According to G0W0 from r2SCAN (with r2SCAN's spin-orbit coupling added), Ba2YAlO5 in P2_1/m has a calculated minimum direct band gap (G0W0+SOC) of 5.82 eV and a calculated difference between the direct and fundamental band gaps (G0W0+SOC) of 0.02 eV.
According to DFT-HSE06, Li2Ga2O(BO3)2 in P2_1/m has a calculated E_g (direct) of 5.96 eV and a volumetric mass density of 3.04 g cm⁻³.